Simulation summary

Crystal  Space group  System  Method  Remark  Valence band maximum below the vacuum level [eV]
CuCr2O4  I41/amd  (101) surface, ending in half a plane of Cr over Cu, from the bulk band edges  r2SCAN meta-GGA  -  4.1
Ca3La2Si4  P21/c  (11-1) surface, ending in half a plane of Ca over La, from the bulk band edges  r2SCAN meta-GGA  -  2.5
Ba₂Hf₃O₈(100) surface  C2/m  Ba-terminated, with 4 O beneath, from the bulk band edges  HSE06 hybrid DFT  -  3.9
AgBiFe2O6(O2)  P1  (-112) surface, ending in Bi over O, from the bulk band edges  HSE06 hybrid DFT  -  5.6
Er₆CoBr₁₀(010) surface  P1̄  Br-terminated, with Br and Er beneath, from the bulk band edges  r²SCAN+rVV10  4f levels left out  4.0
SrZnPdF₆(112̄0) surface  P312  F-terminated, with F and F beneath, from the bulk band edges  HSE06 hybrid DFT  -  8.5
BeGeAs₂(100) surface  P4₁2₁2  -  r2SCAN meta-GGA  -  5.2
NaCuZrS₃(010) surface  Cmcm  -  r2SCAN meta-GGA  -  3.1
BaPbSi₂O₆(010) surface  Cmcm  Ba-terminated, with 4 O beneath, from the bulk band edges  HSE06 hybrid DFT  -  5.2
PbNbO3  Imma  (130) surface  r2SCAN meta-GGA  -  4.2
MgBe₂Zn₂S₅(112̄0) surface  R3m  7.3 Å slab  r²SCAN+D3(BJ)  -  6.5
SrCuSeF(101) surface  P4/nmm  Sr-terminated, with CuF beneath, from the bulk band edges  r2SCAN meta-GGA  -  2.5